crystal  symmetry  method  result
Y3Si6N11  P4bm  r²SCAN  computed direct-gap volume deformation potential aV -1.71 eV; bulk modulus under hydrostatic loading 153 GPa
P3221 SiO2(01-11) on F-43m InP(110)  -  r2SCAN+rVV10  shortest interatomic distance across the interface 1.68 Å